Simulation summary

TaPt (P4/nmm) by DFT (r2SCAN) → volume of the unit cell 66.80 Å³, number of atoms in the cell 4
ZnHgGe2P3As (P1) by DFT (r2SCAN) → volume of the unit cell 174.5 Å³, number of formula units Z 1
Hf3Ge2 (P4/mbm) by DFT (r2SCAN) → volume of the unit cell (Z = 2) 187.0 Å³
LuAgSSe (R-3m) by N12 → volume of the unit cell (hexagonal axes, Z = 6) 524.7 Å³